Calculated properties

TaPd5Cu2 (No. 139) was studied in r2SCAN, where its resistivity times mean free path along worst axis equals 21.5 ×10⁻¹⁶ Ω m².
Within r2SCAN+rVV10, AgCuScSe3 (No. 63) is found to have a resistivity times mean free path along worst axis of 112 ×10⁻¹⁶ Ω m².